Ba$_{3}$Hf$_{2}$ZrO$_{9}$ (barium hafnium zirconium oxide) (space group P$\bar{3}$m1, trigonal); HSE06; calculated minimum direct band gap 5.19 eV; calculated energy gap including spin-orbit interaction 4.93 eV; calculated direct band gap with SOC 5.06 eV